Simulation summary

Q: What does r2SCAN with HSE06 band edges give for a H interstitial defect (H_i) in aragonite-type PbCO3?
A: The charge-state transition level (-/+) referenced to the VBM is 2.98 eV and the charge-state transition level (-/+) under the CBM is 1.65 eV.

Task: estimate the v2-sregTM result for Cu1 Fe2 Pd4 Pt1 in #65 (8 GPa).
Answer: net spin moment 0.96 μB/atom